formula & space group & case & method & result & expt. \\
\hline
monoclinic Cs2ZrSnTe4 & #10 & - & r2SCAN+rVV10 & net spin moment 0.00 μB per atom & - \\
rhombohedral Ti2B5 & #166 & - & DFT (r2SCAN) & density 4.36 g/cm³; energy above the convex hull of competing phases 405 meV/atom; atomization energy per atom 6.31 eV per atom; electronic DOS g(EF) 0.23 per eV per atom & Ti2B5 (hexagonal, P63/mmc): density 4.63 g/cm³ (theoretical (X-ray) density) \\
MgTeO4 & Cmmm & (010) surface & DD-RSH-CAM, with the vacuum from r2SCAN+rVV10 & depth of the valence band maximum below the vacuum level from DD-RSH-CAM 9.90 eV; surface electron affinity (EA) from the DD-RSH-CAM hybrid functional 5.39 eV & - \\
antifluorite Na2Se & - & - & PET-OMAD-S (machine-learned potential) & Hill-averaged shear modulus GH 13.86 GPa; Young's modulus (Voigt–Reuss–Hill average) 34.69 GPa; c11 42.26 GPa; c12 13.82 GPa; c44 13.62 GPa; highest phonon frequency at q = 0 for the cell used in the calculation 217.9 cm⁻¹ & - \\